Computed values

Formula; Space group; Method; Result
tetragonal Zn2BaP2; I4/mmm; LAK; "unit cell volume 221.3 Å³; number of atoms in the cell 10"
rhombohedral ScRbS2; R-3m; GGA-PBEsol; "unit cell volume (hexagonal axes) 281.5 Å³; number of atoms in the cell 12"
monoclinic BaO2F; Cm; r²SCAN; "unit cell volume 134.2 Å³; number of formula units Z 2; volume per atom 16.78 Å³"
spinel Rh2CdO4; -; revPBE; unit cell volume (Z = 8) 719.2 Å³
hexagonal Ru2Fe3Mn3Zr2Sc2; P-6m2; r²SCAN; "unit cell volume 188.4 Å³; number of formula units Z 1"
cubic Bi3Pu4Sb; Pm-3m; LDA; unit cell volume (Z = 1) 238.2 Å³
monoclinic AgTlKI3; P21/m; r²SCAN+rVV10; unit cell volume (Z = 2) 474.0 Å³
trigonal ThLi2F6; P321; r²SCAN+rVV10; unit cell volume (Z = 1) 98.10 Å³
MgHf2Ag; P4mm; r²SCAN; unit cell volume (4 atoms) 82.48 Å³
rhombohedral BiZn2SbO6; R-3; PBEsol+U+D3(BJ); "unit cell volume (hexagonal axes, Z = 3) 387.5 Å³; volume per atom 12.92 Å³"
rhombohedral Cu5TeS4; R3m; r²SCAN+rVV10; "unit cell volume (hexagonal axes) 539.4 Å³; number of atoms in the cell 30; volume per atom 17.98 Å³"
rhombohedral AuLaSTe; R-3m; r²SCAN+D3(BJ); unit cell volume (hexagonal axes, Z = 6) 674.3 Å³
hexagonal InIrHf; P-62m; r²SCAN+SOC; "unit cell volume 166.1 Å³; number of atoms in the cell 9"
C54 TiSi2; -; GGA-PBE; unit cell volume (Z = 8) 341.8 Å³
SrZrTe3; P63/mmc; GGA-PBE; unit cell volume (10 atoms) 337.4 Å³
orthorhombic ScLuB8; Pmc21; r²SCAN; "unit cell volume 191.4 Å³; number of formula units Z 2"
La2Pt2GaGe5; Amm2; SevenNet-l3i5 (machine-learned potential); "unit cell volume 413.8 Å³; number of formula units Z 2"
Ac2Cu2O5; C2/m; GGA-PBEsol; "unit cell volume 268.9 Å³; number of atoms in the cell 18"
cubic Ni4LaCa; F-43m; r²SCAN; "unit cell volume 374.4 Å³; number of formula units Z 4"
tetragonal SnCu2Au2Sb; I4mm; r²SCAN; unit cell volume (Z = 2) 221.4 Å³
trigonal Al3CuNi; P3m1; PET-OMAD-S (machine-learned potential); unit cell volume (5 atoms) 69.70 Å³
monoclinic Sn2Pb2Te3Se; Cm; r²SCAN; "unit cell volume 517.0 Å³; number of atoms in the cell 16; volume per atom 32.31 Å³"
Ru2GeSi; P21; PET-OMat-S (machine-learned potential); "unit cell volume 111.6 Å³; number of formula units Z 2"
triclinic Sc2Ge2Te5; P1; r²SCAN+rVV10; "unit cell volume 1542 Å³; number of atoms in the cell 54"